{"formula": "Cu2MnSnTe3S", "sg": "Cm", "xc": "r²SCAN+rVV10", "maximum spin moment within an atomic sphere [μB]": 4.12}
{"formula": "Sc₅CoIn₂", "sg": "#55", "xc": "r²SCAN", "maximum spin moment within an atomic sphere [μB]": 1.59, "average spin splitting in the highest 1 eV of occupied states [eV]": 0.038, "average spin splitting in the lowest 1 eV of unoccupied states [eV]": 0.026, "maximum spin polarisation of the current [%]": 12, "energy of the lowest competing magnetic order relative to the lowest altermagnetic order [meV per magnetic atom]": -0.7}
{"formula": "Cs₃Ac₂NpS₆", "sg": "#12", "xc": "r²SCAN+rVV10", "maximum spin moment within an atomic sphere [μB]": 3.67}
{"formula": "Sr₂LaMoO₆", "sg": "#12", "xc": "r²SCAN+U", "maximum spin moment within an atomic sphere [μB]": 0.53}
{"formula": "HgNpCl₃", "sg": "#2", "xc": "r²SCAN+rVV10", "maximum spin moment within an atomic sphere [μB]": 3.65}
{"formula": "CrCo₃P₄", "sg": "#6", "xc": "r²SCAN", "maximum spin moment within an atomic sphere [μB]": 0.73}
{"formula": "Rb₂FeCl₄", "sg": "#139", "xc": "r²SCAN+U+rVV10", "maximum spin moment within an atomic sphere [μB]": 3.59}
{"formula": "UMnB₄", "sg": "#55", "xc": "r²SCAN", "maximum spin moment within an atomic sphere [μB]": 1.66, "energy of the lowest competing magnetic order relative to the lowest altermagnetic order [meV per magnetic atom]": -4.7}